Computed values

Calculations on C30H24CdN4O8 in P-1 with r²SCAN+rVV10 yield an avg. Bader vol. (N) of 13.1 Å3, an avg. Bader vol. (H) of 5.4 Å3, an avg. Bader vol. (Cd) of 14.9 Å3, an avg. Bader vol. (C) of 9.5 Å3 and an avg. Bader vol. (O) of 17.5 Å3.